{"compound": "USAs", "space_group": "P4/nmm", "method": "r2SCAN meta-GGA", "volume of the unit cell [Å³]": 128.6, "number of atoms in the cell": 6}
{"compound": "CeFeGe3", "space_group": "I4mm", "method": "r2SCAN meta-GGA", "volume of the unit cell (10 atoms) [Å³]": 179.6, "volume per atom [Å³]": 17.96}
{"compound": "Fe2Pd", "space_group": "P-6m2", "method": "DFT (PBEsol)", "remark": "doubtful", "volume of the unit cell (6 atoms) [Å³]": 76.23, "volume per atom [Å³]": 12.70}
{"compound": "YFe4As2", "space_group": "P4_2/mnm", "method": "MACE-MPA-0 (machine-learned potential)", "volume of the unit cell [Å³]": 200.7, "number of formula units Z": 2}